When Ca3 O6 Ru1 (R-3) (at 600 K) is calculated with DFT-r2SCAN, the frequency below which heat is carried in 100 nm grains (50%) is 71 cm-1 and the frequency below which heat is carried in 100 nm grains (90%) is 205 cm-1.
When Co1 Ni6 Pt2 (C2/m) is calculated with SevenNet-0 (machine-learned potential), the lowest optical phonon at the zone centre (negative if imaginary) is 100.2 cm⁻¹.
When Al3 Ir4 Ti1 (I4/mmm) is calculated with DFT-r2SCAN, the colour CIELAB (L*) is 75, the colour CIELAB (a*) is 1, the colour CIELAB (b*) is 2 and the colour CIELAB (C*) is 2.
When Sb4 Sn5 Te1 (Immm) is calculated with r²SCAN+rVV10, the resistivity times mean free path along worst axis is 13.0 ×10⁻¹⁶ Ω m².
We ran r²SCAN+U on MoO(PO4) (Cc) (at 600 K) and found that its median speed (heat carriers along the best direction) is 2.9 km/s and its median lifetime (heat carriers along the best direction) is 3.9 ps.
When Ba2 Nb1 O6 Sb1 (Pmmn) is calculated with DFT-r2SCAN, the field gradient Vzz (Ba) is 9.16 ×10²¹ V/m², the field gradient's asymmetry (Ba) is 0.90, the quadrupole coupling size (Ba) is 52.3 MHz, the highest NQR line (Ba) is 29.4 MHz, the field gradient Vzz (Nb) is -6.15 ×10²¹ V/m² and the field gradient's asymmetry (Nb) is 0.82.
We ran r²SCAN+U on K₂Ni(H₂P₂O₇)₂·2H₂O (P-1) and found that its bulk over shear modulus is 1.83, its longitudinal sound speed is 4.26 km/s, its transverse sound speed is 2.39 km/s, its mean sound speed is 2.66 km/s, its Debye temperature is 353 K and its minimum lattice thermal conductivity is 0.99 W/(m K).
We ran r²SCAN's bands fitted to HSE06's (with spin-orbit coupling) on Nb2 Si1 Te4 (P-1) and found that its band gap of the bands used, in HSE06 with spin-orbit coupling is 0.36 eV.
We ran DFT-r2SCAN on a neutral Ni-on-B antisite defect (Ni(B)) in dinickel boride (Fm-3m) (24-atom cell) and found that its mean outward shift of the defect site's first shell of neighbours is 0.145 Å and its largest shift of a host atom is 0.145 Å.
When copper(I) gallium oxide (Pna2₁) is calculated with DFT-r2SCAN, the vibrational free energy (50 K) is 57 meV/atom, the vibrational free energy (100 K) is 53 meV/atom, the vibrational free energy (200 K) is 38 meV/atom, the vibrational free energy (298 K) is 15 meV/atom, the vibrational free energy (600 K) is -94 meV/atom and the vibrational free energy (1000 K) is -295 meV/atom.
We ran DFT-r2SCAN on MnGa2O2F4 (P42/mnm) and found that its volume is 11.1 Å³/atom.
When Hf3ZnN (Cmcm) is calculated with DFT-r2SCAN, the bulk modulus is 162 GPa.
When HfZrAs2Te2 (Imm2) is calculated with DFT-r2SCAN, the wavelength (dip in reflectance) is 540 nm and the reflectance (dip in reflectance) is 38 %.
When strontium selenogallate (I422) is calculated with r²SCAN+rVV10 shifted to the HSE06 gap, the refractive index at 589 nm (across c) is 2.48 and the refractive index at 589 nm (along c) is 2.72.
When Ag2 Br7 Cs2 Tl1 (I4/mmm) is calculated with r²SCAN+rVV10, the states at Fermi level with spin-orbit coupling is 0.18 per eV per atom.
We ran r²SCAN with HSE06 band edges on La at the Ca position (La(Ca)) in Ca2 Li4 Mg1 N6 Si2 (C2/m) (in the growth that favours it most) (remark: further charges may be stable) and found that its formation energy with Fermi level in mid gap is 0.76 eV.
When Ni on SiO2 (amorphous) is measured, the Schottky barrier for electrons is 3.6 eV (film, metal-SiO2-Si(100) tunnel diodes, oxide 2-4 nm, mean value, C-V curves). We ran r²SCAN+rVV10 with HSE06 band edges on the nickel(111)–silica(0001) (quartz type) interface and found that its electron barrier is 2.90 eV.
When the (10-10) surface of CePd2In (P63/mmc) (4.0 Å film) is calculated with mBEEF (remark: doubtful: it includes the strain energy of another functional's geometry), the surface energy is 1.21 J/m2.
We ran r²SCAN+U+rVV10 on fluckite (CaMn(HAsO₄)₂·2H₂O) and found that its volume is 10.7 Å³/atom.
We ran DFT-r2SCAN on Cu5 In7 Sc1 (Imm2) and found that its volume is 18.2 Å³/atom.
We ran DFT-HSE06 on the Al1 B6 Hf2(10-10) surface (P6/mmm) (13.9 Å film) and found that its calculated band gap is 0.00 eV.
When Ag1 K1 O7 S2 (P-1) is calculated with r²SCAN shifted to the HSE06 gap, the refractive index at long wavelengths is 1.62, the electronic permittivity is 2.62, the refractive index at 589 nm is 1.63, the birefringence at long wavelengths is 0.021, the birefringence at 589 nm is 0.022 and the Abbe number is 69.
When Ta4Cr3 (P6/mmm) (+3.6% uniaxial strain along [0001], other dimensions held) is calculated with PET-OMat-S (machine-learned potential), the lowest optical phonon at the zone centre (negative if imaginary) is 81.70 cm⁻¹.
We ran HSE06 + spin-orbit coupling on hole transport in Hf2 O9 Sr3 Ti1 (P-3m1) and found that its Seebeck coefficient at 600 K (doping 1e+18 per cm³) is 800 μV/K, its Seebeck coefficient at 600 K (doping 1e+19 per cm³) is 602 μV/K, its Seebeck coefficient at 600 K (doping 1e+20 per cm³) is 404 μV/K and its Seebeck coefficient at 600 K (doping 1e+21 per cm³) is 209 μV/K.